{"formula": "V2SnSb", "sg": "Pmmm", "case": "1 + 1 superlattice", "xc": "SevenNet-l3i5 (machine-learned potential)", "formation energy [eV per atom]": -0.13}
{"formula": "hexagonal Y₆RhBi₂", "sg": "P6̄2m", "xc": "r2SCAN+rVV10", "plasma frequency [eV]": 1.96, "rms Fermi velocity [×10⁵ m/s]": 2.84, "resistivity times mean free path [×10⁻¹⁶ Ω m²]": 40.3, "lowest plasma frequency [eV]": 1.44, "highest plasma frequency [eV]": 2.71, "resistivity times mean free path along best axis [×10⁻¹⁶ Ω m²]": 23.9}
{"formula": "C20H10Cl2N2O2", "sg": "P-1", "xc": "r2SCAN+rVV10", "distance to the next valence band [eV]": 0.49}
{"formula": "P6₃/m PrBr₃(101̄1) grown on Pbcn MgTe₂O₅(010)", "xc": "r2SCAN+rVV10", "work of separation [J/m²]": 0.439, "shortest distance across [Å]": 2.35, "interface dipole [eV]": 1.06}
{"formula": "MgZrF6", "sg": "Fm-3m", "xc": "r2SCAN", "volume [Å³ per atom]": 15.9}
{"formula": "triclinic C₅H₆ClN₃O₂", "sg": "P1̄", "xc": "r2SCAN+rVV10", "elastic constant (C44) [GPa]": 13.6, "elastic constant (C55) [GPa]": 4.9, "elastic constant (C66) [GPa]": 6.9, "elastic constant (C14) [GPa]": 0.7, "elastic constant (C15) [GPa]": -1.1, "elastic constant (C16) [GPa]": -3.0}
{"formula": "triclinic C₁₆H₁₆O₄S", "sg": "P1̄", "xc": "r2SCAN+rVV10 shifted to the HSE06 gap", "onset of direct absorption at 1 per μm [eV]": 2.91, "theoretical onset above band gap [eV]": 0.06, "onset of direct absorption at 10 per μm [eV]": 2.95, "direct absorption at 589 nm [per μm]": 0.00, "efficiency of an ideal solar cell 0.5 μm thick by direct absorption [%]": 5.5}
{"formula": "orthorhombic Mg₂NiRhP₂", "sg": "Ibam", "xc": "r2SCAN", "states at the Fermi level per eV per atom of its element (Ni 3d)": 0.75, "states at the Fermi level per eV per atom of its element (Rh 4d)": 0.76, "states at the Fermi level per eV per atom of its element (P 3p)": 0.48}
{"formula": "weberite calcium pyroantimonate", "case": "oxygen-site vacancy (V_O), Wyckoff position 8h (0, 0.09, 0.27)", "xc": "HSE06", "remark": "further charges may be stable", "transition level above valence band (+2/0) [eV]": 2.42, "transition level below conduction band (+2/0) [eV]": 1.36}
{"formula": "monoclinic BaFeNpO₅", "sg": "C2/c", "xc": "r2SCAN+U", "magnetic moment [μB per atom]": 0.62}
{"formula": "monoclinic Y₄AsP₂S", "sg": "P2/m", "xc": "r2SCAN", "elastic constant (C46) [GPa]": 18.9}
{"formula": "monoclinic NpTaO₄", "sg": "P2/c", "xc": "r2SCAN", "electron density of states mass [m_e]": 4.2, "effective density of conduction states at 300 K [per cm³]": 2.2e+20, "distance to the next conduction band of its spin [eV]": 0.11, "hole mass [m_e]": 13, "hole density of states mass [m_e]": 13, "effective density of valence states at 300 K [per cm³]": 1.1e+21}
{"formula": "Cs3K2OsO6", "sg": "C2/m", "xc": "r2SCAN", "volume [Å³ per atom]": 19.5}
{"formula": "orthorhombic dimolybdenum nitride", "sg": "Pmmn", "xc": "r2SCAN", "root mean square Fermi speed [×10⁶ m/s]": 0.51, "coupling weighted logarithmic mean phonon energy [meV]": 26, "coupling weighted root mean square phonon energy [meV]": 33, "lambda times mean square phonon energy [meV²]": 480, "phonon energy below which half of lambda lies [meV]": 25, "highest phonon energy [meV]": 79}
{"formula": "monoclinic Tc₂Si", "sg": "P2₁/m", "xc": "r2SCAN", "bulk modulus [GPa]": 268}
{"formula": "tetragonal ordered Mg₀.₅Cd₀.₂₅Zn₀.₂₅Te", "sg": "I4̄", "xc": "PBEsol", "lowest optical phonon at the zone centre (negative if imaginary) [cm⁻¹]": 44.56, "mean electronic relative permittivity": 7.010, "mean lattice thermal conductivity at 300 K [W/(m K)]": 5.460, "lattice thermal conductivity across the c axis at 300 K [W/(m K)]": 5.550, "lattice thermal conductivity along the c axis at 300 K [W/(m K)]": 5.282, "mean lattice thermal conductivity at 300 K with a single isotope of each element [W/(m K)]": 5.560}